Computed values

The (010) surface of BaVSn2F8 (P-1) (5.5 Å film) was studied in r2SCAN, where its surface electron affinity equals 2.17 eV.